Calculations on Sc5GeS4 (I4/m) with r2SCAN meta-GGA yield a plasma energy ħω_p of 4.8 eV, a ⟨v_F²⟩^(1/2) of 0.62 ×10⁶ m/s, a D(E_F) including both spins of 0.43 per eV per atom, an Eliashberg coupling constant λ of 0.40, a λ_tr of 0.52 and an energy below which phonons contribute 50% of the transport coupling constant λ_tr of 21 meV.